First-principles data

## Li₂PtH₂ (lithium platinum hydride) (Immm)
r2SCAN meta-GGA results
NN Pt–H separation: 1.65 Å
NN Li–H separation: 1.99 Å

## KFe₂Al₃Te₂ (potassium iron aluminum telluride) (P2/c)
r2SCAN meta-GGA results
max. atomic moment: 2.25 μB
saturation magnetization: 0.00 T
magnitude of the spin polarization at the Fermi level: 0.00 %
min(E_non-FM) − EFM: -74 meV per magnetic atom

## CsFeBP₂O₉H (P2₁/c)
r2SCAN+U results
C44: 28.9 GPa
C55: 30.3 GPa
C66: 50.4 GPa
C15: 21.0 GPa
C25: 19.3 GPa
C35: 12.6 GPa

## TiRhCoCu (F-43m)
DFT (PBEsol) results
average volume per atom: 12.5 Å^3/atom

## Ni-Pd-Cu compound NiPd₂Cu (Fm3̄m)
r2SCAN meta-GGA results
interband ε2 at 0.5 eV: 62
interband ε2 at 0.75 eV: 32
interband ε2 at 1 eV: 49
interband ε2 at 1.25 eV: 49
interband ε2 at 1.5 eV: 34
interband ε2 at 2 eV: 19

## Ta₂Mn₃Ge (tantalum manganese germanide) (P6₃/mmc)
r2SCAN meta-GGA results
remark: metallic, and in good metals electrons carry most of the heat
B/G: 1.52
longitudinal speed of sound: 5.34 km s⁻¹
transverse speed of sound: 3.16 km s⁻¹
average speed of sound: 3.50 km s⁻¹
θD: 433 K
minimum lattice thermal conductivity: 1.1 W/m·K

## Mg-Ni-In compound Mg₂Ni₃In₂ (R3̄m)
r2SCAN meta-GGA results
average QTAIM charge of Mg: 1.56 e
average QTAIM charge of Ni: -1.09 e
average QTAIM charge of In: 0.07 e

## Ti₂Mn₃Ge (titanium manganese germanide) (P6₃/mmc)
r2SCAN meta-GGA results
C11: 220 GPa
C12: 27.8 GPa
C13: 29.0 GPa
C33: 249 GPa
C44: 82.7 GPa

## La₃YFe₄O₁₂ (lanthanum yttrium iron oxide) (Pm)
r2SCAN+U results
number of electrons in occupied 5d states per La atom: 1.2
normalized first moment of the occupied La 5d projected density of states about the VBM: -2.99 eV
number of electrons in occupied 4f states per La atom: 0.2
normalized first moment of the occupied La 4f projected density of states about the VBM: -2.05 eV
number of electrons in occupied 4d states per Y atom: 1.1
normalized first moment of the occupied Y 4d projected density of states about the VBM: -2.94 eV

## IrPSe (Pca2₁)
r2SCAN meta-GGA results
remark: without LO-TO splitting
highest phonon wavenumber at q = 0 (without LO–TO splitting): 440 cm^-1

## Mg(ClO₃)₂·2H₂O (P2₁/c), holes
r2SCAN+SOC results
thermoelectric power at 600 K and a carrier density of 1e+18 cm⁻³: 794 μV/K
thermoelectric power at 600 K and a carrier density of 1e+19 cm⁻³: 596 μV/K
thermoelectric power at 600 K and a carrier density of 1e+20 cm⁻³: 399 μV/K
thermoelectric power at 600 K and a carrier density of 1e+21 cm⁻³: 212 μV/K

## KCuS (Pnma), interstitial H, in the growth that favours it most
r2SCAN+rVV10 with HSE06 band edges results
formation energy with the Fermi level at midgap: 1.53 eV